Calculations on YAlSi [I4₁md] with vdW-DF-cx yield a unit-cell volume (Z = 4) of 239.6 Å³ and a volume per atom of 19.97 Å³.
With rev-vdW-DF2, we obtain for ZrSSe [Cm] a unit-cell volume of 285.5 Å³ and a number of formula units Z of 4.
With r2SCAN+SOC, we obtain for SrAu₂GaSn [I4̄m2] a unit-cell volume of 233.0 Å³, a number of atoms in the cell of 10 and a volume per atom of 23.30 Å³.
Calculations on IrSi₂ [Fm3̄m] with PBEsol yield a unit-cell volume of 182.6 Å³, a number of atoms in the cell of 12 and a volume per atom of 15.22 Å³.
With r2SCAN+D3(BJ), we obtain for Nb₂SnTe₆ [C2/m] a unit-cell volume (Z = 2) of 480.8 Å³.
Calculations on phosgenite (Pb₂(CO₃)Cl₂) with r2SCAN+rVV10 yield a unit-cell volume of 581.1 Å³ and a number of formula units Z of 4.
With PET-OMat-S (machine-learned potential), we obtain for Cs₄PBr [R3̄m] a unit-cell volume (hexagonal axes, Z = 3) of 979.9 Å³.
With r²SCAN, we obtain for Ga3Al2AsP4 [Imm2] a unit-cell volume of 416.9 Å³, a number of formula units Z of 2 and a volume per atom of 20.84 Å³.
Calculations on Ge₂Zn₂STe₃ [P4/mmm] with SevenNet-0 (machine-learned potential) yield a unit-cell volume of 194.1 Å³ and a number of atoms in the cell of 8.
With PBEsol, we obtain for Ni4In [P-6m2] a unit-cell volume (Z = 2) of 126.1 Å³ and a volume per atom of 12.61 Å³.
With r²SCAN, we obtain for In₂GaAs₃ [P3m1] a unit-cell volume of 159.5 Å³ and a number of atoms in the cell of 6.
Calculations on Ra₂SeF₂ [I4/mmm] with r²SCAN yield a unit-cell volume (Z = 2) of 266.5 Å³ and a volume per atom of 26.65 Å³.